DFT results

Calculations on Pt3CrO8 (space group P6_3mc) with DFT-r2SCAN yield an average volume per atom of 11.5 Å^3/atom.
Calculations on MgSnO3 (space group P2_1/m) (fixed MgGeO3 cell) with rVV10 yield a lowest zone-centre optic mode frequency (negative when imaginary) of 24.31 cm-1.
Calculations on the (0001) surface of BiSb (space group R-3m) with r2SCAN+D4 yield a surface energy γ of 0.19 J/m².
Calculations on HfTaFe2 (space group Fm-3m) with DFT-r2SCAN yield an average volume per atom of 14.9 Å^3/atom.
Calculations on MgCdSn2P4 (space group I-4) with r2SCAN+rVV10 shifted to the HSE06 gap yield a calculated onset energy in excess of the band gap Eg of 0.08 eV, a direct absorption onset at α = 10 μm⁻¹ of 2.62 eV, a direct optical absorption coefficient α at λ = 589 nm of 3.8 per μm and a photovoltaic efficiency limit of a 0.5 μm film from direct optical transitions of 25.7 %.
Calculations on BaAuAlGe2 (space group I4mm) with DFT-r2SCAN (remark: metallic, and in good metals electrons carry most of the heat) yield an electronic contribution to the thermal conductivity at room temperature (Wiedemann–Franz law) of 48 W m⁻¹ K⁻¹, a ratio of bulk modulus to shear modulus of 1.91, a longitudinal wave speed cL of 4.00 km s⁻¹, a shear-wave speed cs of 2.22 km s⁻¹, a vm of 2.47 km s⁻¹, a Debye temperature θD of 260 K and a minimum lattice thermal conductivity κ_min of 0.59 W m⁻¹ K⁻¹.
With r2SCAN+D3(BJ), we obtain for Bi_Pt (site 2 of 2) in ZrTa2Pt2Se10 (space group P3m1) (1/6 substitution) an a-axis lattice constant of 3.650 Å, a c of 30.19 Å, a mean distance between the dopant and its 6 nearest neighbours of 2.776 Å and a lattice volume change on a per-atom basis of 2.281 %.
With r2SCAN+rVV10, we obtain for a-GeTeSe (atomic ratio Ge:Te:Se = 48:20:32) (remark: a learned potential made the glass) an optical dielectric constant of 14.0 and a static dielectric constant of 29.6.
With DFT-r2SCAN, we obtain for In8SnBi2 (space group Immm) a density of states at the Fermi level of 0.39 per eV per atom.
In the lab, CaGeO3 (P-1) shows a density of 3.75 g/cm³ (wollastonite type). With DFT-r2SCAN, we obtain for CaGeO3 (space group P-1) a ΔE_hull of 21 meV per atom, an energy of cohesion of 5.41 eV per atom and a crystal density of 3.96 g/cm3.
Calculations on Au3TaS3Te (space group R3m) with DFT-PBEsol yield a lowest zone-centre optic mode frequency (negative when imaginary) of 30.95 cm-1.
With DFT-r2SCAN, we obtain for Na2Mn2GeS6 (space group C2/m) an electron m* (∥ b) of 1.7 m_0, an electron effective mass me* at 5° from a of 3.2 m_0 and a me* at 5° from the ab-plane normal of 19 m_0.
Calculations on LaCuS2 (space group P3m1) (at a pressure of 3 GPa) with r2SCAN+D3(BJ) yield a lowest zone-centre optic mode frequency (negative when imaginary) of 77.62 cm-1, an ε∞ (isotropic average) of 7.927, a static refractive index n(0) averaged over directions of 2.816 and a birefringence (ne − no) of 0.009.
Calculations on TiPdAl5 (space group P4/mmm) with DFT-r2SCAN yield a calculated Eg of 0.00 eV.
With r2SCAN+rVV10, we obtain for PaHCl6 (space group P-1) a hole effective mass at 27° from [1−1−1] of 2.1 m_0, a hole effective mass at 18° from [1−11] of 4.5 m_0 and a hole effective mass at 10° from [110] of 20 m_0.
With DFT-r2SCAN, we obtain for a Nb2PdSi2(100) slab (space group P4/mbm) (15.9 Å thick film) a surface energy γ of 2.47 J/m².